First-principles data

Formula & Space group & Functional & Remark & Result \\
\hline
tetragonal RbYTiO$_4$ & I4mm, No. 107 & MACE-MPA-0 (machine-learned potential) & - & conventional cell volume (Z = 2) 227.3 Å³; volume per atom 16.24 Å³ \\
cubic HgTe & F$\bar{4}$3m, No. 216 & PBEsol & - & conventional cell volume 276.9 Å³; number of formula units Z 4 \\
hexagonal Zn$_3$VN$_3$ & P6$_3$/mmc, No. 194 & PBEsol & - & conventional cell volume (14 atoms) 164.7 Å³; volume per atom 11.76 Å³ \\
tetragonal Rb$_2$CdZrO$_4$ & I$\bar{4}$, No. 82 & PBEsol & - & conventional cell volume (16 atoms) 315.8 Å³; volume per atom 19.74 Å³ \\
rhombohedral MnZrO$_3$ & R3c, No. 161 & PBE & not the ground state & conventional cell volume (hexagonal axes) 372.1 Å³; number of formula units Z 6; volume per atom 12.40 Å³ \\
beta-SrCN$_2$ & - & PBEsol & - & conventional cell volume (hexagonal axes, 12 atoms) 202.3 Å³ \\
monoclinic CoPt$_4$Ni$_3$Si$_4$ & Pm, No. 6 & r2SCAN & - & conventional cell volume 151.9 Å³; number of formula units Z 1 \\
cerussite (PbCO$_3$) & - & HSE06 & - & conventional cell volume 275.0 Å³; number of atoms in the cell 20; volume per atom 13.75 Å³ \\
tetragonal K$_2$TeO$_4$ & I4/mmm, No. 139 & r2SCAN & - & conventional cell volume (Z = 2) 207.9 Å³ \\
orthorhombic Ga$_3$P$_2$As & Cmc2$_1$, No. 36 & PET-MAD-S 1.6 (machine-learned potential) & - & conventional cell volume 505.7 Å³; number of atoms in the cell 24 \\
hexagonal Pd$_6$InSb & P$\bar{6}$m2, No. 187 & MACE-MPA-0 (machine-learned potential) & - & conventional cell volume (8 atoms) 132.6 Å³ \\
Cd3Pb2STe4 & R3m & r2SCAN & - & conventional cell volume (hexagonal axes) 1113 Å³; number of atoms in the cell 30; volume per atom 37.09 Å³ \\
cubic CdHg$_3$Te$_4$ & P$\bar{4}$3m, No. 215 & PBEsol & - & conventional cell volume 276.2 Å³; number of formula units Z 1 \\
jacobsite (MnFe$_2$O$_4$) & - & optB88-vdW & - & conventional cell volume 596.4 Å³; number of atoms in the cell 56 \\
orthorhombic Pb$_3$SnS$_4$ & Cmmm, No. 65 & PBEsol & - & conventional cell volume 403.4 Å³; number of formula units Z 2 \\
trigonal Al$_3$TaN$_4$ & P3m1, No. 156 & r2SCAN & - & conventional cell volume 168.6 Å³; number of atoms in the cell 16; volume per atom 10.54 Å³ \\
trigonal BGa$_2$As$_2$Sb & P3m1, No. 156 & LDA & - & conventional cell volume 124.9 Å³; number of atoms in the cell 6; volume per atom 20.82 Å³ \\
orthorhombic SrZrGaSb & Amm2, No. 38 & PBE & - & conventional cell volume 220.7 Å³; number of formula units Z 2 \\
cubic MnTi$_3$N$_4$ & Pm$\bar{3}$m, No. 221 & PBEsol & - & conventional cell volume (Z = 1) 72.96 Å³ \\
monoclinic V$_4$Cr$_4$Mo & Cm, No. 8 & r2SCAN & - & conventional cell volume 226.2 Å³; number of atoms in the cell 18 \\
rock-salt TmAs & Fm$\bar{3}$m, No. 225 & MS2 & - & conventional cell volume (8 atoms) 182.8 Å³ \\
In2AlNAs2 & P3m1 & PBEsol & - & conventional cell volume 131.3 Å³; number of formula units Z 1 \\
bromellite (BeO) & - & PBEsol & - & conventional cell volume (Z = 2) 27.55 Å³ \\
cubic CsRbTl$_2$Cl$_6$ & F$\bar{4}$3m, No. 216 & r2SCAN & - & conventional cell volume 1379 Å³; number of atoms in the cell 40 \\
triclinic Zn$_{16}$PbSn$_{15}$As$_8$P$_{24}$ & P1, No. 1 & r²SCANh & - & conventional cell volume 1485 Å³; number of atoms in the cell 64 \\
tetragonal MgLa$_2$C$_2$ & I4/mmm, No. 139 & OFR2 & - & conventional cell volume (Z = 2) 208.9 Å³ \\
MgNiRhIn & F-43m & r2SCAN & - & conventional cell volume (16 atoms) 240.6 Å³ \\
orthorhombic Sr$_2$YMnO$_5$ & Cmc2$_1$, No. 36 & r²SCAN+U & - & conventional cell volume 517.3 Å³; number of formula units Z 4 \\
Y7C2NI12 & P-1 & r²SCAN+rVV10 & - & conventional cell volume (Z = 2) 1510 Å³ \\
monoclinic SnGe$_3$Si$_9$C & Cm, No. 8 & r2SCAN & - & conventional cell volume (28 atoms) 553.0 Å³; volume per atom 19.75 Å³ \\
orthorhombic ZnInGaO$_4$ & Cmcm, No. 63 & r2SCAN & - & conventional cell volume 333.5 Å³; number of atoms in the cell 28 \\
Ca2GeP2 & Cmc21 & HSEsol & - & conventional cell volume 437.5 Å³; number of atoms in the cell 20; volume per atom 21.88 Å³ \\